First-principles data

| formula | space group | method | result |
|---|---|---|---|
| BiInS | C2/m, No. 12 | r2SCAN+rVV10 | electron effective mass 0.16 m_e |
| Li₃SrMnN₃ | R-3, No. 148 | r2SCAN shifted to the HSE06 gap | n_⊥c (λ = 589 nm) 2.65; RI at 589 nm (along c) 2.34 |